Ti10Zn8GaGe (space group I4/mmm, No. 139) by SG4 => cell volume 597.6 Å³, number of atoms in the cell 40, volume per atom 14.94 Å³
FrCdCl3 (space group Pm-3m, No. 221) by PBEsol+D3(BJ)+SOC => unit-cell volume (5 atoms) 137.6 Å³
Hf2Nb2Zn (space group I4/mmm, No. 139) by r2SCAN => unit cell volume (Z = 2) 186.9 Å³
InGaNSb (space group R3m, No. 160) by PBEsol => cell volume V (hexagonal axes) 261.8 Å³, number of atoms in the cell 12, volume per atom 21.81 Å³
ThB12 (thorium dodecaboride) (space group Fm-3m, No. 225) by PBE => volume of the conventional unit cell 438.4 Å³, number of atoms in the cell 52
SrPbTi2O6 (space group I-42m) by PBE => cell volume 246.7 Å³, number of formula units Z 2
LaYGaAl (space group F-43m, No. 216) by r2SCAN => volume of the conventional unit cell (Z = 4) 402.0 Å³, volume per atom 25.13 Å³
SrFeO2 (space group Cmcm, No. 63) by PBEsol (remark: doubtful) => volume of the conventional unit cell 222.0 Å³, number of atoms in the cell 16, volume per atom 13.87 Å³
C3H8NNaO6S (space group P2_1/c, No. 14) by r2SCAN+rVV10 => conventional cell volume 721.6 Å³, number of atoms in the cell 80, volume per atom 9.020 Å³
Ca4RuN4 (space group P-1) by r2SCAN => volume of the conventional unit cell 273.2 Å³, number of atoms in the cell 18
Li2Mg(CN2)2 (space group P-3m1, No. 164) by HSE06 => cell volume V (Z = 1) 95.67 Å³
In8As7Sb (space group I-42m) by MACE-MPA-0 (machine-learned potential) => unit cell volume (32 atoms) 975.7 Å³, volume per atom 30.49 Å³
RbFeO6Cl (space group P312) by HSE06 => cell volume (9 atoms) 120.7 Å³
CoRh2Ga3 (space group P4/mmm) by r2SCAN => cell volume V 77.82 Å³, number of atoms in the cell 6
CsICl6 (space group R-3m) by PET-OMat-S (machine-learned potential) => unit cell volume (hexagonal axes) 879.2 Å³, number of atoms in the cell 24
CaLa2Ga2 (space group P4/mbm, No. 127) by r2SCAN => unit cell volume (Z = 2) 297.6 Å³
In3Al3N2Sb4 (space group P3m1, No. 156) by LDA => unit cell volume (12 atoms) 290.5 Å³
MnBPb (space group P21/m) by r2SCAN => volume of the conventional unit cell 107.6 Å³, number of atoms in the cell 6
HfTi5Mo2Ga4 (space group C2/m) by PBEsol => conventional cell volume (24 atoms) 376.8 Å³
Mg4HgS5 (space group I-4, No. 82) by r2SCAN+rVV10 => unit cell volume 459.4 Å³, number of atoms in the cell 20
InGaAlSbP4 (space group Pm, No. 6) by HSEsol => unit cell volume 180.7 Å³, number of atoms in the cell 8
MnFePdNi (space group P2/m, No. 10) by SevenNet-0 (machine-learned potential) (remark: not the ground state) => cell volume V 52.06 Å³, number of atoms in the cell 4
Fe3InN (space group Pm-3m) by r2SCAN => cell volume 60.60 Å³, number of formula units Z 1
Y5As4S (space group I4/m) by r2SCAN => unit-cell volume 479.8 Å³, number of atoms in the cell 20